Computed values

Ba3Pb2(BO3)3Cl [C2221] by r2SCAN => m*$_{DOS}$ (electrons) 2.6 m₀, N$_C$ (300 K) 1.1e+20 cm^-3, gap to the next-higher conduction band 0.16 eV, m$_h$ 1.2 m₀, density of states effective mass of holes 1.1 m₀, N$_V$ (300 K) 3.1e+19 cm^-3
NiCuZnGa [P4mm] by r2SCAN => 3d-projected local density of states at the Fermi level per eV per nickel atom 0.51, 3d-projected local density of states at the Fermi level per eV per copper atom 0.080, 3d-projected local density of states at the Fermi level per eV per zinc atom 0.009, 4s-projected local density of states at the Fermi level per eV per gallium atom 0.067, 4p-projected local density of states at the Fermi level per eV per gallium atom 0.27